gadolinium sodium indium sulfide (Gd$_3$Na$_2$InS$_6$) (C2/m, monoclinic) was studied in HSE06 (remark: another spin order may be lower), where its total magnetic moment per formula unit equals 21.0 μB. MnFeCo2B2 (Fmm2) was studied in r2SCAN, where its total spin moment per formula unit equals 6.84 μB. Within r2SCAN, Ca$_2$Y$_3$Si$_3$O$_{13}$ (P6$_3$/m, hexagonal) is found to have a net moment of 1.00 μB/formula unit. Within r2SCAN, Ba$_4$Pt intermetallic (Im$\bar{3}$m, cubic) is found to have a total magnetization per formula unit of 0.00 μ_B. Within HSE06, Rb2RhCo2S4 (Fmmm) is found to have a net magnetic moment of 3.00 μB/formula unit. Within r2SCAN, strontium vanadium oxide (Sr$_{10}$V$_6$O$_{25}$) (P$\bar{6}$, hexagonal) is found to have a net magnetic moment of 0.00 μB per formula unit. potassium lithium mercury telluride (KLiHgTe$_2$) (I$\bar{4}$m2, tetragonal) was studied in r²SCAN+rVV10, where its net moment equals 0.00 μB/formula unit. Within r2SCAN, Tl2HfF6 (Fm-3m) is found to have a magnetic moment per formula unit of 0.00 μB. Within r2SCAN, TlPd2Se3 (P-3m1) is found to have a total magnetic moment of 0.00 μB per formula unit. Within r2SCAN, elpasolite Cs$_2$KAlF$_6$ is found to have a total magnetization per formula unit of 0.00 μ_B. GeB$_2$O$_3$F$_2$ (P31m, trigonal) was studied in r²SCAN+D4, where its net magnetic moment equals 0.00 μB per formula unit. CuRuFeAl intermetallic (F$\bar{4}$3m, cubic) was studied in PBEsol+SOC (remark: another spin order may be lower), where its magnetic moment equals 2.81 μB/formula unit. Within r2SCAN, Sr4NiPdCu2 (Pmma) is found to have a magnetic moment per formula unit of 0.00 μB. rhenium manganese boride (ReMnB) (Pnma, orthorhombic) was studied in r2SCAN, where its magnetic moment per formula unit equals 2.32 μB. Within r2SCAN, yttrium indium tungsten nitride (YInW$_2$N$_6$) (R3, rhombohedral) is found to have a net moment of 0.00 μB/formula unit. thorium niobium silicide (ThNbSi$_3$) (P6$_3$/mmc, hexagonal) was studied in r2SCAN, where its net moment per formula unit equals 0.00 μB.